DFT results

r2SCAN+rVV10 gives Pnma NiSi(111) on Fm-3m TiN(100) an interfacial work of separation of 2.17 J/m^2, a shortest nearest-neighbour distance across the interface of 1.85 angstrom and a ΔΦ (NiSi relative to TiN) of 1.67 eV.
r2SCAN+rVV10 gives P4/nmm AgLaOS (001) on P42/mnm GeO2 (100) an interfacial work of separation of 0.55 J/m^2, a shortest nearest-neighbour distance across the interface of 2.35 angstrom and an interface dipole barrier of -1.06 eV.